Simulation summary

| formula | symmetry | method | ΔEf [eV per atom] |
|---|---|---|---|
| K2BaPb4 | C2/c | r²SCAN | -0.47 |